Calculated properties

Within PBE, potassium tetrafluoromanganate(III) [P21/c] is found to have a total magnetic moment of 4.00 μB per formula unit.

Hf2NbIn intermetallic [P4/mmm] was studied in r2SCAN+rVV10, where its magnetic moment equals 0.00 μB/formula unit.

Bi13Te12Se4Cl8 [R-3m] was studied in r2SCAN+rVV10, where its net magnetic moment equals 0.00 μB per formula unit.

Within r²SCAN, Ba2Mg3SnSb3 [P-3m1] is found to have a net magnetic moment of 0.00 μB per formula unit.

Ag2MgGeSe4 [Pc] was studied in r2SCAN+rVV10, where its net moment per formula unit equals 0.00 μB.

Within r2SCAN+U, strontium cobalt iron oxide (Sr2CoFeO6) [I4/mmm] is found to have a net magnetic moment of 7.01 μB/formula unit.

tantalum vanadium oxide (TaVO5) [P21/c] was studied in r2SCAN+U, where its total magnetic moment equals 0.00 μB per formula unit.

RuSeS [P213] was studied in HSE06, where its total spin moment equals 0.00 μB per formula unit.